CaDySi in Pnma, #62 by DFT (r2SCAN) → volume of the unit cell 321.6 Å³, number of atoms in the cell 12, volume per atom 26.80 Å³
Tl6TeI2Cl2 in C2/m, #12 by r2SCAN+rVV10 → volume of the unit cell (22 atoms) 785.4 Å³
SrCu3Si2 in C2/m, #12 by DFT (r2SCAN) → volume of the unit cell 400.3 Å³, number of formula units Z 4
CoCrCl6 in R-3, #148 by DFT (PBEsol) → volume of the unit cell (hexagonal axes) 459.7 Å³, number of atoms in the cell 24
zincblende CoC by r2SCAN+rVV10 → volume of the unit cell (Z = 4) 75.36 Å³
cubic CsPbI3 by MS2 → volume of the unit cell 251.4 Å³, number of formula units Z 1, volume per atom 50.28 Å³
CuGeSb in P213 by mBEEF → volume of the unit cell 227.1 Å³, number of formula units Z 4
CsRbSiTe2Se in C2/m, #12 by r2SCAN+rVV10 → volume of the unit cell 952.8 Å³, number of atoms in the cell 24
Bi3SbTe6 in P2_1/m, #11 by hybrid DFT (HSE06) → volume of the unit cell (20 atoms) 730.0 Å³, volume per atom 36.50 Å³
Ag8Sn3 in C2/m, #12 by DFT (r2SCAN) → volume of the unit cell 420.9 Å³, number of formula units Z 2
In2GaAlO6 in Cm, #8 by SevenNet-0 (machine-learned potential) → volume of the unit cell 241.9 Å³, number of formula units Z 2
C15 GdFe2 by BEEF-vdW → volume of the unit cell 405.6 Å³, number of formula units Z 8
CoBO3 in R-3c, #167 by r2SCAN+U → volume of the unit cell (hexagonal axes) 235.2 Å³, number of atoms in the cell 30
tetragonal WO3 in P4/ncc, #130 by WC → volume of the unit cell 215.2 Å³, number of atoms in the cell 16, volume per atom 13.45 Å³
alpha-Sn in Fd-3m by DFT (PBE) → volume of the unit cell (8 atoms) 294.7 Å³
CuCoPu2O8 in Cmmm by r2SCAN+U → volume of the unit cell 288.7 Å³, number of atoms in the cell 24
Li6PO5I in F-43m by DFT (r2SCAN) → volume of the unit cell (52 atoms) 590.5 Å³
ZrNbSn in I4/mmm, #139 by DFT (LDA) → volume of the unit cell (Z = 4) 244.4 Å³, volume per atom 20.37 Å³
K2PtSe2 in Immm, #71 by DFT (LDA) → volume of the unit cell 250.1 Å³, number of formula units Z 2
La2AlSi2 in Cmcm, #63 by DFT (r2SCAN) → volume of the unit cell (20 atoms) 487.4 Å³
PdCu5Ga2 in P-4m2, #115 by DFT (r2SCAN) → volume of the unit cell 100.8 Å³, number of atoms in the cell 8, volume per atom 12.60 Å³
NaBCl4 in I-4 by DFT (r2SCAN) → volume of the unit cell (Z = 2) 301.4 Å³
Zr3Pb3C4Ge2 in P3m1, #156 by rev-vdW-DF2 → volume of the unit cell 245.4 Å³, number of atoms in the cell 12
Cd5Zn(OH)S5Cl in Cm, #8 by HSE06+D3 → volume of the unit cell 601.2 Å³, number of atoms in the cell 28
GaBNAs in P3m1, #156 by PBE+D4 → volume of the unit cell (4 atoms) 51.21 Å³, volume per atom 12.80 Å³
Mg6Ga2Al in C2/m, #12 by DFT (r2SCAN) → volume of the unit cell 356.8 Å³, number of formula units Z 2, volume per atom 19.82 Å³
ordered Sr0.8Ca0.2O in I4/m, #87 by DFT (r2SCAN) → volume of the unit cell 332.1 Å³, number of atoms in the cell 20
rhombohedral BiAlO3 in R3c, #161 by PBE+D3(BJ) → volume of the unit cell (hexagonal axes, Z = 6) 332.5 Å³
In2NbVO8 in P2, #3 by DFT (PBEsol) → volume of the unit cell 138.4 Å³, number of formula units Z 1
GaSeS in P1, #1 by DFT (r2SCAN) → volume of the unit cell (Z = 2) 146.2 Å³, volume per atom 24.37 Å³
Se in C2, #5 by DFT (LDA) → volume of the unit cell 136.7 Å³, number of atoms in the cell 6
AgZn in P4/mmm, #123 by PET-MAD-S 1.6 (machine-learned potential) → volume of the unit cell 31.13 Å³, number of formula units Z 1